Calculated properties

compound; symmetry; functional; result
orthorhombic Fe5As4; No. 44; PET-OMat-S (machine-learned potential); "conventional cell volume 249.7 Å³; number of formula units Z 2"
orthorhombic YHS2; No. 31; r2SCAN+rVV10; "unit cell volume 171.1 Å³; number of atoms in the cell 8"
orthorhombic Pd2PbO3; No. 65; r²SCAN; "unit cell volume 177.3 Å³; number of atoms in the cell 12"
orthorhombic MnNb3; No. 65; r²SCAN; "unit cell volume (Z = 30) 2053 Å³; volume per atom 17.11 Å³"
orthorhombic Sr2Ge; Pnma; HSE06; "unit cell volume (Z = 4) 407.2 Å³; volume per atom 33.93 Å³"
trigonal PtS2; No. 164; LDA; unit cell volume (3 atoms) 49.51 Å³
WC-type MoN; -; LDA; "cell volume 19.34 Å³; number of formula units Z 1"
K2SrGeCl6; R3; PBEsol; volume of the unit cell (hexagonal axes, Z = 3) 895.3 Å³
orthorhombic CdTi8B14Sb; No. 31; r²SCAN; volume of the conventional unit cell (Z = 2) 481.0 Å³
B2 AuMg; No. 221; PBEsol; "cell volume V 34.51 Å³; number of formula units Z 1"
tetragonal Ni14VMg; No. 123; r²SCAN; conventional cell volume (Z = 1) 174.2 Å³
rhombohedral BiInAg; No. 160; PET-OMAD-S (machine-learned potential); "unit cell volume (hexagonal axes) 217.7 Å³; number of atoms in the cell 9; volume per atom 24.19 Å³"